Simulation summary

Task: estimate the HSE06 result for ZnB2O4 (C2).
Answer: net magnetic moment 0.00 μB per formula unit

Q: What does HSEsol give for CuAu-ordered InGaP2?
A: The magnetic moment is 0.00 μB per formula unit.

Task: estimate the r²SCAN result for RbK2Pd2Au5 (No. 65).
Answer: net magnetic moment 0.00 μB per formula unit

Task: estimate the r²SCAN result for TaFe2Rh (No. 129).
Answer: total spin moment 5.18 μB per formula unit

Q: What does PBEsol give for Mo2PdNiSi2 (No. 216) (remark: another spin order may be lower)?
A: The total spin moment per formula unit is 1.05 μB.

Q: What does rev-vdW-DF2 give for IrTe6I3 (R-3c)?
A: The total spin moment is 0.00 μB per formula unit.

Q: What does MS-PBEl give for NiCo6Ge (No. 187) (remark: another spin order may be lower)?
A: The net moment is 10.17 μB/formula unit.

Q: What does LDA give for 2H-VTe2 (No. 194) (remark: other calculations of this phase find no net moment)?
A: The total spin moment is 0.6 μB per formula unit.

Q: What does LDA give for TaV3Te8 (No. 166)?
A: The magnetic moment per formula unit is 3.34 μB.

Task: estimate the r²SCAN result for RuBe4 (No. 87).
Answer: net moment per formula unit 0.00 μB

Task: estimate the r2SCAN+rVV10 result for La4Pb3 (No. 220).
Answer: total magnetic moment per formula unit 0.00 μB

Task: estimate the r²SCAN result for Y7Co8O24 (No. 8).
Answer: magnetic moment 1.00 μB per formula unit

Q: What does r2SCAN+rVV10 give for WSe3Br6 (No. 2)?
A: The total magnetic moment is 0.00 μB per formula unit.

Q: What does r2SCAN+rVV10 give for K4(O2)Cl2 (I4/mmm)?
A: The magnetic moment is 0.00 μB per formula unit.

Task: estimate the HSEsol result for Sc5Co4Ga (No. 123) (remark: other calculations of this phase find no net moment).
Answer: magnetic moment 1.52 μB per formula unit

Q: What does r²SCAN give for ZnTlP (P213)?
A: The magnetic moment is 0.00 μB per formula unit.

Q: What does revTPSS give for H4MnO2Cl2 (No. 12) (remark: not the ground state)?
A: The net moment is 5.00 μB per formula unit.

Task: estimate the HSEsol result for CuAsF5 (No. 15) (remark: not the ground state).
Answer: net magnetic moment 1.00 μB per formula unit

Q: What does r²SCAN give for Lu3ScO6 (No. 146)?
A: The total magnetic moment is 0.00 μB/formula unit.

Task: estimate the HSE06 result for Co4Pt5Cd (No. 123) (remark: another spin order may be lower).
Answer: magnetic moment 10.16 μB per formula unit

Task: estimate the r²SCAN result for PtNi5 (No. 123).
Answer: total spin moment 4.00 μB per formula unit

Q: What does r2SCAN+rVV10 give for RbBr3 (No. 62)?
A: The net magnetic moment per formula unit is 0.00 μB.

Task: estimate the optB86b-vdW result for W4Sb2Se8S3 (No. 146).
Answer: magnetic moment 0.00 μB per formula unit

Task: estimate the r²SCAN result for NiPt6Al (No. 225).
Answer: total spin moment per formula unit 1.86 μB